Simulation summary

Calculations on TlUH2Br8 (space group #2) with r2SCAN+rVV10 yield an electron density of states mass of 7.0 m_e, an effective density of conduction states at 300 K of 4.6e+20 per cm³, a distance to the next conduction band of its spin of 0.00 eV, a distance to the conduction bottom of the other spin of 0.45 eV, a hole density of states mass of 21 m_e and an effective density of valence states at 300 K of 2.5e+21 per cm³.
Calculations on BaMgNiGa2 (space group #123) with r2SCAN meta-GGA yield a nearest neighbours (Ni–Ga) of 2.36 Å, a nearest neighbours (Mg–Ni) of 2.46 Å and a nearest neighbours (Ba–Mg) of 3.33 Å.
Calculations on HfNb3Co8 (space group #156) with r2SCAN + SOC yield an orbital moments (spins along c, Hf) of -0.019 μB.
With r2SCAN meta-GGA, we obtain for Ba2LaTaO6 (space group #14) a mean Bader charge (Ba) of 1.58 e, a mean Bader charge (La) of 2.10 e, a mean Bader charge (Ta) of 3.00 e and a mean Bader charge (O) of -1.38 e.